DFT results

Formula & Space group & System & Functional & Remark & Result \\
\hline
Y$_4$ZnSb & F$\bar{4}$3m, no. 216 & - & r²SCAN & - & density of states at the Fermi energy 0.68 per eV per atom \\
PuIBrF & R3m & - & HSE & - & calculated minimum direct band gap 2.68 eV \\
Ag$_2$CdZn$_3$Ga$_2$S$_8$ & P1, no. 1 & absolute temperature 300 K & r²SCAN & - & frequency at 50% cumulative lattice thermal conductivity 28 cm⁻¹; frequency at 90% cumulative lattice thermal conductivity 92 cm⁻¹ \\
Na$_6$SrI$_8$ & Fm$\bar{3}$m, no. 225 & - & r2SCAN+rVV10 & - & enthalpy of formation -1.56 eV per atom \\
SrCaLa$_2$Ir & P4/mmm, no. 123 & - & r²SCAN & - & average volume per atom 38.0 Å^3/atom \\
Ag$_2$MgGeTe$_4$ & I$\bar{4}$2m, no. 121 & free carriers (electrons) & HSE06 + SOC & - & largest ratio of power factor to scattering time at 300 K 4.8 ×10¹⁰ W/(m K² s); largest ratio of power factor to scattering time at 600 K 14 ×10¹⁰ W/(m K² s); largest ratio of power factor to scattering time at 900 K 25 ×10¹⁰ W/(m K² s) \\
MnSc2VO6 & P1 & - & r2SCAN+U & - & electron effective mass in a direction tilted 21 degrees from the c axis 12 mₑ; effective mass m$_n$* for electrons 23° away from [1$\bar{1}$0] 25 mₑ; effective mass m$_n$* for electrons 10° away from [11$\bar{1}$] 41 mₑ \\
Pm-3m RuAl(100) on P63/m Si3N4(10-10) & - & - & r2SCAN+rVV10 with HSE06 band edges & this method failed a lab check: a barrier's change between two metals on one substrate & electron injection barrier 3.20 eV; hole injection barrier 2.59 eV \\
amorphous SiAlO$_x$N$_y$ (Si:Al = 80:20, O:N = 29:71) & - & - & r2SCAN+rVV10 & a learned potential made the glass & density d 3.01 g/cm³ \\
SrCa$_2$SbN & P4/mmm, no. 123 & absolute temperature 300 K & r²SCAN & - & phonon frequency below which 50% of the heat is carried for a grain size of 100 nm 92 cm⁻¹; phonon frequency below which 90% of the heat is carried for a grain size of 100 nm 299 cm⁻¹ \\
GaTaO$_4$ & I4$_1$/a, no. 88 & - & r²SCAN & - & total magnetic moment per atom 0.00 Bohr magnetons per atom \\
Ti3WN2 & Imm2 & - & r²SCAN & - & enthalpy of formation -1.13 eV per atom \\
monoclinic TiO & C2/m, no. 12 & - & r2SCAN+U & - & rms displacement of Ti along the a axis at 298 K 0.058 Å; rms displacement u$_{rms}$ of Ti along [010] at T = 298 K 0.059 Å; √⟨u_c²⟩ of Ti at 298 K 0.062 Å; rms displacement of O along the a axis at 298 K 0.067 Å; rms displacement u$_{rms}$ of O along [010] at T = 298 K 0.068 Å; √⟨u_c²⟩ of O at 298 K 0.066 Å \\
Sn$_3$Ge$_3$Se$_2$Te$_4$ & Cm, no. 8 & - & PBE0 & doubtful: the cell's symmetry or starting geometry may have kept it from a lower structure & calculated lowest direct bandgap 1.087 eV \\
Pd2Pt3Ag & P-3m1 & - & r²SCAN & - & interband ε$_2$ at 3 eV 10; interband ε$_2$ at 5 eV 4.7 \\
Zn2TeS & Cm & Te vacancy, site 2a at 0.43 0 0.79 & HSE & further charges may be stable & (2+/0) CTL above the VBM 0.99 eV; (2+/0) CTL below the CBM 1.11 eV \\
P8Te9 & R-3m & - & HSE06+D3(BJ) & - & calculated energy band gap 0.00 eV \\
BaFe$_2$O$_4$ & Cmc2$_1$, no. 36 & double counting: following, kelvin: 600 & r2SCAN+DMFT at 600 K & - & percentage of magnetic-ion-derived states at the poorer edge of the DMFT gap E$_g$, reported as 0 if E$_g$ is zero or set by a wide band 44 % \\
SrPo(BO$_3$)$_2$ & R$\bar{3}$, no. 148 & - & r2SCAN shifted to the HSE06 gap & - & E$_{onset}$ (direct absorption, α = 1/μm) 4.90 eV; calculated absorption onset relative to the band gap 0.03 eV; E$_{onset}$ (direct absorption, α = 10/μm) 5.04 eV; 589 nm absorption coefficient due to k-conserving transitions 0.00 per μm; limiting efficiency of a 0.5-micrometre-thick solar cell based on the direct absorption spectrum 0.0 % \\
calcium ferrite-type MgAl$_2$O$_4$ & - & nitrogen substitutional on oxygen, 4c (0.3, 0.25, 0.83) & r2SCAN with HSE06 band edges & - & ZPL position for electron capture by a center of charge 0 4.99 eV; reorganization energy for electron capture by the q = 0 defect 1.60 eV; average vibrational quantum for electron capture by a centre of charge 0 78 meV; lower bound on the Huang–Rhys factor S for electron capture in charge state 0 20.5; PL peak position for radiative electron capture by the 0 charge state 3.39 eV \\
Nb5Ge & Cmmm & - & r²SCAN & - & shear modulus 49.6 GPa; elastic modulus 136 GPa; Poisson ratio 0.37; ρ$_{calc}$ 8.51 g/cm³; bulk modulus of elasticity 177 GPa; elastic anisotropy index Aᵁ 1.3 \\
Ba6InGaO10 & I-42m & +1.5% biaxial strain in the (001) plane & GGA-PBEsol & without LO-TO splitting & top zone-centre optical mode 616 cm⁻¹ \\
NiGeO$_3$ & Pnma, no. 62 & - & r2SCAN+U & - & total magnetic moment per atom 0.00 Bohr magnetons per atom \\
YCo$_2$SiC & Cmcm, no. 63 & - & r²SCAN & - & frequency of the highest optical mode at q = 0 neglecting LO–TO splitting 919 cm⁻¹; lowest optic-mode frequency ω$_{opt}$,min 151 cm⁻¹; in-phase vibration frequency of Y and its periodic replicas 179.1 cm⁻¹ \\